Calculated properties

## CdInNO (Pmc2$_1$), at the lattice parameters of ZnInNO
SevenNet-l3i5 (machine-learned potential) results
lowest zone-center optical phonon frequency (negative if imaginary): 34.69 cm-1

## Zr2TiCu (P4/mmm), +2% biaxial strain in the (100) plane
SevenNet-0 (machine-learned potential) results
lowest zone-center optical phonon frequency (negative if imaginary): 93.20 cm-1

## Ga$_4$B$_2$As$_5$Sb (P3m1)
GGA-PBEsol results
lowest zone-center optical phonon frequency (negative if imaginary): 39.99 cm-1

## Cu2CoGaSe4 (I-42m)
MACE-MPA-0 (machine-learned potential) results
lowest zone-center optical phonon frequency (negative if imaginary): 72.87 cm-1

## Cd$_7$ZnTe$_8$ (P3m1)
r²SCAN results
lowest zone-center optical phonon frequency (negative if imaginary): 14.86 cm-1
orientation-averaged phonon thermal conductivity at 300 K: 3.701 W/mK
lattice thermal conductivity perpendicular to the c axis at 300 K: 3.769 W/mK
c-axis phonon thermal conductivity κ$_{ph}$ at T = 300 K: 3.564 W/mK
directionally averaged lattice thermal conductivity at 300 K without isotope scattering: 3.743 W/mK

## SrCu2P (I-4m2)
GGA-PBEsol results
lowest zone-center optical phonon frequency (negative if imaginary): 116.0 cm-1
phonon-limited basal-plane resistivity at 300 K: 59.16 μΩ-cm
c-axis ρ$_e$-ph at 300 K: 47.17 μΩ-cm
electron-phonon coupling strength λ: 0.598
electron mean free path (EMFP) at 300 K: 3.955 nm

## PNO$_2$F$_6$ (Cmmm)
rVV10 results
lowest zone-center optical phonon frequency (negative if imaginary): 18.40 cm-1

## K2NiF4-type Ca$_2$SiO$_4$, under biaxial strain of +1% in the (100) plane
PBE0 results
lowest zone-center optical phonon frequency (negative if imaginary): 192.9 cm-1